First-principles data

BaSi2P2 (P4_2mc) | HSE06+SOC | Seebeck coefficient S (undoped, DOS scattering, 900 K) 683 uV/K
RhAu5 (Cm) | DFT (r2SCAN) | Rh 4d contribution to N(EF) in states per eV per Rh atom 1.35 | Au 5d contribution to N(EF) in states per eV per Au atom 0.10